When P-3m1 NiTe2(0001) on R-3m KLaS2(0001) is calculated with r2SCAN+rVV10, the shortest distance across is 3.45 Å and the interface dipole is 1.93 eV.